Simulation summary

rev-vdW-DF2 predicts that the Ag-Cu compound AgCu$_{5}$ (P4/mmm) has a volume of the conventional unit cell (Z = 1) of 76.08 Å³. r2SCAN+D3(BJ) predicts that CIn4Cl6O (R3m) has a unit cell volume (hexagonal axes, Z = 3) of 1086 Å³. HSE06+D3(BJ) gives C$_{10}$H$_{12}$P$_{2}$O$_{4}$ (P$\bar{1}$) a unit cell volume (28 atoms) of 296.8 Å³ and a volume per atom of 10.60 Å³. r²SCAN predicts that RuBe2 (P63/mmc) has a unit-cell volume of 113.8 Å³, a number of formula units Z of 4 and a volume per atom of 9.480 Å³.